Simulation summary

Within DFT (r2SCAN), Sr8PtSi2O14 [C2] is found to have a hydrostatic bulk modulus of 91.1 GPa. Within DFT (r2SCAN), RbNp(PO4)2 [C2/m] is found to have a hole mass (along b) of 4.5 m_e and a hole mass (along a) of 18 m_e. Within DFT (r2SCAN), tetragonal sodium tantalate [P4/mbm] (remark: has imaginary modes) is found to have a most imaginary phonon frequency of -95 cm-1 and a highest phonon frequency of 962 cm-1. Within r²SCANh, Li2WO4 (lithium tungstate) [C2/m] is found to have an electronic permittivity of 3.94, a lowest optical vibration at Γ of -204 cm⁻¹ and a highest vibration at Γ, with the longitudinal shift of 914 cm⁻¹. Within r²SCAN+rVV10, Sr3Ga4O9 [P-1] is found to have a bulk modulus of 82 GPa. Fe3Al2Si [P63/mmc] was studied in DFT (r2SCAN), where its field gradient Vzz (Fe) equals -6.92 ×10²¹ V/m², its field gradient's asymmetry (Fe) equals 0.04, its field gradient Vzz (Al) equals -1.66 ×10²¹ V/m², its field gradient's asymmetry (Al) equals 0.00, its quadrupole coupling size (Al) equals 5.88 MHz and its highest NQR line (Al) equals 1.76 MHz. Within DFT-LDA, a (0 0 1) slab of ZrNi3Be2 [Cmmm] (NM calculation) is found to have a surface energy of 2.55 J/m². Cu2ZrTe2Se [C2/m] was studied in r²SCAN + spin-orbit coupling (remark: The undoped crystal's own electrons and holes change the coefficient by 10 μV/K or more up to 10¹⁸ per cm³ at 300 K, up to 10¹⁹ at 600 K and up to 10²⁰ at 900 K, and the second set's often at heavier doping and lower temperature too. Those values hang on the gap, and on giving electrons and holes the same relaxation time. r2SCAN usually makes a gap too narrow. HSE06 gives these bands a gap of 0.60 eV), where its undoped Seebeck coefficient (300 K) equals 174 μV/K, its undoped Seebeck coefficient (600 K) equals 86 μV/K and its undoped Seebeck coefficient (900 K) equals 59 μV/K.